First-principles data

We ran r2SCAN+rVV10 shifted to the HSE06 gap on C9H13Cl2CuN3 in P-1 and found that its refractive index for 589 nm light polarised at an angle of 34° to the b-axis is 1.61, its RI at 589 nm (vibration direction 30° from a) is 1.85 and its refractive index at 589 nm at 24° to the c axis is 1.93.
We ran r2SCAN shifted to the HSE06 gap on BaZn3B2O6F2 in P-3 and found that its no(589 nm) is 1.74 and its refractive index nc at 589 nm is 1.68.